Computed values

DFT-LDA gives demicheleite-(Cl) (BiSCl) [Pnma] a unit cell volume of 291.4 Å³ and a number of formula units Z of 4. rev-vdW-DF2 gives HfZrTiTe6 [P3m1] a volume of the conventional unit cell (9 atoms) of 267.2 Å³. PBEsol+D3(BJ) predicts that MgO [Fm-3m] has a conventional cell volume of 74.16 Å³ and a number of formula units Z of 4. MACE-MPA-0 (machine-learned potential) gives MgZnSe2 [R3m] a cell volume V (hexagonal axes) of 305.7 Å³, a number of atoms in the cell of 12 and a volume per atom of 25.47 Å³. r2SCAN meta-GGA gives MoCrIr6 [P-6m2] a unit-cell volume (8 atoms) of 112.7 Å³. r2SCAN meta-GGA predicts that YMnIn [Amm2] has a conventional cell volume (30 atoms) of 711.9 Å³. rev-vdW-DF2 predicts that lacunar spinel GaNb4S8 has a unit cell volume (52 atoms) of 997.9 Å³ and a volume per atom of 19.19 Å³. PET-MAD-S 1.6 (machine-learned potential) gives Mg4ZnIn5 [P4/mmm] a volume of the unit cell of 219.5 Å³ and a number of formula units Z of 1. GGA-PBEsol predicts that BSi2As [I-42d] has a volume of the conventional unit cell (Z = 4) of 258.6 Å³. MS2 gives GeSnO3 [Pm-3m] a volume of the unit cell of 64.21 Å³ and a number of atoms in the cell of 5. PET-MAD-S 1.6 (machine-learned potential) gives In2S2Te [I4/mmm] a cell volume V (10 atoms) of 242.4 Å³. PET-OMat-S (machine-learned potential) gives rhombohedral BTO a unit cell volume (hexagonal axes) of 203.5 Å³, a number of formula units Z of 3 and a volume per atom of 13.56 Å³. r2SCAN meta-GGA predicts that BaIrGe2 [Cmcm] has a unit cell volume (Z = 4) of 365.9 Å³. GGA-PBE gives MoFe2B4 [Immm] a unit-cell volume (Z = 2) of 116.5 Å³. r2SCAN meta-GGA predicts that α-magnesium pyrovanadate has a unit cell volume of 514.8 Å³, a number of formula units Z of 4 and a volume per atom of 11.70 Å³. r2SCAN meta-GGA predicts that Y2Ti3O9 [P2_1/c] has a conventional cell volume of 653.5 Å³ and a number of formula units Z of 4.